Formula & Symmetry & Method & Cell volume V [Å³] & Number of formula units Z \\
\hline
SrCa$_{3}$Cu$_{4}$ & #156 & r²SCAN+rVV10 & 217.1 & 1 \\